Calculated properties

cesium copper scandium iodide (Cs2CuScI6) [Fm-3m, cubic] was studied in r2SCAN+rVV10 shifted to the HSE06 gap, where its photon energy hν at the 10 per micron onset of direct absorption equals 3.05 eV, its direct absorption coefficient at 589 nm equals 0.00 per μm and its theoretical maximum power conversion efficiency of a 0.5 μm thick solar cell from direct absorption equals 4.3 %.
Fr2YAgCl6 [Fm-3m] was studied in r2SCAN+rVV10 shifted to the HSE06 gap, where its photon energy hν at the 10 per micron onset of direct absorption equals 5.85 eV, its direct absorption coefficient at 589 nm equals 0.00 per μm and its theoretical maximum power conversion efficiency of a 0.5 μm thick solar cell from direct absorption equals 0.0 %.
rubidium chromium hydride (Rb3CrH6) [Fm-3m, cubic] was studied in r2SCAN shifted to the HSE06 gap, where its photon energy hν at the 10 per micron onset of direct absorption equals 6.00 eV, its direct absorption coefficient at 589 nm equals 0.00 per μm and its theoretical maximum power conversion efficiency of a 0.5 μm thick solar cell from direct absorption equals 0.0 %.
barium cadmium uranium oxide (Ba2CdUO6) [Fm-3m, cubic] was studied in r2SCAN shifted to the HSE06 gap + SOC, where its photon energy hν at the 10 per micron onset of direct absorption equals 5.49 eV, its direct absorption coefficient at 589 nm equals 0.00 per μm and its theoretical maximum power conversion efficiency of a 0.5 μm thick solar cell from direct absorption equals 0.3 %.
francium sodium indium bromide (Fr2NaInBr6) [Fm-3m, cubic] was studied in r2SCAN+rVV10 shifted to the HSE06 gap, where its photon energy hν at the 10 per micron onset of direct absorption equals 4.45 eV, its direct absorption coefficient at 589 nm equals 0.00 per μm and its theoretical maximum power conversion efficiency of a 0.5 μm thick solar cell from direct absorption equals 1.5 %.
ordered Ga0.75Al0.25N [P-43m, cubic] was studied in r2SCAN shifted to the HSE06 gap, where its photon energy hν at the 10 per micron onset of direct absorption equals 4.51 eV, its direct absorption coefficient at 589 nm equals 0.00 per μm and its theoretical maximum power conversion efficiency of a 0.5 μm thick solar cell from direct absorption equals 0.7 %.
Ba2LaAsO6 [Fm-3m, cubic] was studied in r2SCAN shifted to the HSE06 gap, where its photon energy hν at the 10 per micron onset of direct absorption equals 6.53 eV, its direct absorption coefficient at 589 nm equals 0.00 per μm and its theoretical maximum power conversion efficiency of a 0.5 μm thick solar cell from direct absorption equals 0.0 %.
cesium strontium titanium chloride (Cs2SrTiCl6) [Fm-3m, cubic] was studied in r2SCAN+U+rVV10 shifted to the HSE06 gap, where its photon energy hν at the 10 per micron onset of direct absorption equals 6.34 eV, its direct absorption coefficient at 589 nm equals 0.00 per μm and its theoretical maximum power conversion efficiency of a 0.5 μm thick solar cell from direct absorption equals 1.1 %.
potassium cadmium nickel fluoride (K2CdNiF6) [Fm-3m, cubic] was studied in r2SCAN+U shifted to the HSE06 gap, where its photon energy hν at the 10 per micron onset of direct absorption equals 7.07 eV, its direct absorption coefficient at 589 nm equals 0.00 per μm and its theoretical maximum power conversion efficiency of a 0.5 μm thick solar cell from direct absorption equals 0.0 %.
Cs2YCuBr6 [Fm-3m] was studied in r2SCAN+rVV10 shifted to the HSE06 gap, where its photon energy hν at the 10 per micron onset of direct absorption equals 4.42 eV, its direct absorption coefficient at 589 nm equals 0.00 per μm and its theoretical maximum power conversion efficiency of a 0.5 μm thick solar cell from direct absorption equals 0.0 %.
Fr2LaInBr6 [Fm-3m] was studied in r2SCAN+rVV10 shifted to the HSE06 gap, where its photon energy hν at the 10 per micron onset of direct absorption equals 3.68 eV, its direct absorption coefficient at 589 nm equals 0.00 per μm and its theoretical maximum power conversion efficiency of a 0.5 μm thick solar cell from direct absorption equals 1.3 %.
potassium aluminum oxide (KAlO2) [Fd-3m, cubic] was studied in r2SCAN shifted to the HSE06 gap, where its photon energy hν at the 10 per micron onset of direct absorption equals 6.64 eV, its direct absorption coefficient at 589 nm equals 0.00 per μm and its theoretical maximum power conversion efficiency of a 0.5 μm thick solar cell from direct absorption equals 0.0 %.
Within r2SCAN shifted to the HSE06 gap, radium plutonium tin oxide (Ra2PuSnO6) [Fm-3m, cubic] is found to have a photon energy hν at the 10 per micron onset of direct absorption of 6.23 eV, a direct absorption coefficient at 589 nm of 0.00 per μm and a theoretical maximum power conversion efficiency of a 0.5 μm thick solar cell from direct absorption of 0.7 %.
V2Si2O7 [Fd-3m, cubic] was studied in r2SCAN+U shifted to the HSE06 gap, where its photon energy hν at the 10 per micron onset of direct absorption equals 5.14 eV, its direct absorption coefficient at 589 nm equals 0.00 per μm and its theoretical maximum power conversion efficiency of a 0.5 μm thick solar cell from direct absorption equals 0.2 %.
Within r2SCAN+rVV10 shifted to the HSE06 gap, ordered RbSe0.5S1.5 [C2/c, monoclinic] is found to have a photon energy hν at the 10 per micron onset of direct absorption of 1.84 eV and a theoretical maximum power conversion efficiency of a 0.5 μm thick solar cell from direct absorption of 24.7 %.
Within r2SCAN shifted to the HSE06 gap, Na6O(AsO4)Cl [F-43m, cubic] is found to have a photon energy hν at the 10 per micron onset of direct absorption of 6.12 eV, a direct absorption coefficient at 589 nm of 0.00 per μm and a theoretical maximum power conversion efficiency of a 0.5 μm thick solar cell from direct absorption of 0.5 %.
radium lutetium plutonium oxide (Ra2LuPuO6) [Fm-3m, cubic] was studied in r2SCAN shifted to the HSE06 gap, where its photon energy hν at the 10 per micron onset of direct absorption equals 4.96 eV, its direct absorption coefficient at 589 nm equals 0.00 per μm and its theoretical maximum power conversion efficiency of a 0.5 μm thick solar cell from direct absorption equals 1.5 %.
Within r2SCAN shifted to the HSE06 gap, sodium yttrium fluoride (NaY3F10) [Fm-3m, cubic] is found to have a photon energy hν at the 10 per micron onset of direct absorption of 9.59 eV, a direct absorption coefficient at 589 nm of 0.00 per μm and a theoretical maximum power conversion efficiency of a 0.5 μm thick solar cell from direct absorption of 0.0 %.
Cs2SrPbF6 [Fm-3m] was studied in r2SCAN shifted to the HSE06 gap, where its photon energy hν at the 10 per micron onset of direct absorption equals 6.42 eV, its direct absorption coefficient at 589 nm equals 0.00 per μm and its theoretical maximum power conversion efficiency of a 0.5 μm thick solar cell from direct absorption equals 0.0 %.
Within r2SCAN shifted to the HSE06 gap + SOC, cesium strontium uranium oxide (Cs4SrU3O12) [Im-3m, cubic] is found to have a photon energy hν at the 10 per micron onset of direct absorption of 3.89 eV, a direct absorption coefficient at 589 nm of 0.00 per μm and a theoretical maximum power conversion efficiency of a 0.5 μm thick solar cell from direct absorption of 1.9 %.
Within r2SCAN shifted to the HSE06 gap, calcium copper tin oxide (CaCu3Sn4O12) [Im-3, cubic] is found to have a photon energy hν at the 10 per micron onset of direct absorption of 4.27 eV, a direct absorption coefficient at 589 nm of 0.00 per μm and a theoretical maximum power conversion efficiency of a 0.5 μm thick solar cell from direct absorption of 0.7 %.
Within r2SCAN+U shifted to the HSE06 gap, magnesium vanadium oxide (MgVO2) [Fd-3m, cubic] is found to have a photon energy hν at the 10 per micron onset of direct absorption of 4.23 eV, a direct absorption coefficient at 589 nm of 0.00 per μm and a theoretical maximum power conversion efficiency of a 0.5 μm thick solar cell from direct absorption of 0.2 %.